| Compound | Space group | Method | Result |
|---|---|---|---|
| NbRe3S4Te4 | R3m | PBEsol | unit cell volume (hexagonal axes, 36 atoms) 777.6 Å³ |
| TiMoPt2 | Pmma | r2SCAN | volume of the conventional unit cell 244.0 Å³; number of atoms in the cell 16 |
| Ra4Ba2Hf5TiO18 | C2/m | r2SCAN | unit-cell volume 873.6 Å³; number of formula units Z 2 |
| ordered Zn0.75Cd0.25Sn2 | Pm-3m | HSE06 | unit cell volume (12 atoms) 313.8 Å³; volume per atom 26.15 Å³ |